| Formula | Space group | System | Method | Remark | ω_max(Γ) [cm-1] |
|---|---|---|---|---|---|
| CdNaKS2 | I-4m2 | - | PET-OMAD-S (machine-learned potential) | without LO-TO splitting | 294 |
| AuCs3Te2 | R-3c | - | r2SCAN+rVV10 | without LO-TO splitting | 192 |
| Sn2NbZrSb2 | P4mm | lattice fixed to that of ZrNbGe2Sb2 | r2SCAN | without LO-TO splitting | 279 |
| HgLaRbBr6 | P312 | at 1 GPa | HSEsol | without LO-TO splitting | 173 |